crystal, space group, method, largest coupling of a longitudinal thickness vibration [%], largest longitudinal piezoelectric strain coefficient [pC/N], largest longitudinal piezoelectric stress coefficient [C/m²], "largest transverse coefficient e31,f of a clamped film [C/m²]", largest longitudinal piezoelectric voltage coefficient [mV m/N], "largest harvesting figure e31,f²/ε [GPa]"
Al2N3H3, Cmc2_1, r2SCAN meta-GGA, 0.1, 1.2, 0.06, 0.31, 19.0, 1.6
Sm3AlO6, Cmc2_1, r2SCAN meta-GGA, 0.2, 2.5, 0.23, 0.40, 20.0, 1.3